Computed values

formula & space group & method & magnetic moment [μB per atom] \\
\hline
neptunium palladium antimonide (NpPd$_2$Sb) & Cmcm & r²SCAN+rVV10 & 0.00 \\
lithium actinium iron oxide (LiAc$_2$FeO$_6$) & Fm-3m & r²SCAN+U & 0.00 \\